Computed values

Sr2SmSbO6 [P21/c], W on Sb's site | r2SCAN with HSE06 band edges (remark: further charges may be stable) | 0–0 transition energy for hole capture starting from charge state 0 4.18 eV | relaxation energy for hole capture in charge state 0 0.97 eV | mean phonon energy of the q → q + 1 hole-capture transition with q = 0 84 meV | lower bound on the Huang–Rhys factor S for hole capture in charge state 0 11.6 | crossing-point barrier for nonradiative multiphonon hole capture by the center in charge state 0 2.65 eV | peak photon energy emitted if hole capture by the 0 charge state is radiative 3.21 eV
In1 Rh1 Sn1 [F-43m] | r2SCAN (remark: metallic, and in good metals electrons carry most of the heat) | Pugh's ductility index (B/G) 3.18 | longitudinal wave speed c_L 4.26 km s⁻¹ | transverse wave speed c_T 2.01 km s⁻¹ | average acoustic velocity 2.26 km s⁻¹ | T_D 244 K | lower limit of lattice thermal conductivity 0.60 W/mK
Cl6 Cs1 K2 Sc1 [R3] | HSE06 | calculated bandgap 5.84 eV
half-Heusler TiIrSb, under 2 GPa | vdW-DF-cx | frequency of the lowest Γ-point optical mode (negative values denote imaginary frequencies) 198.2 cm⁻¹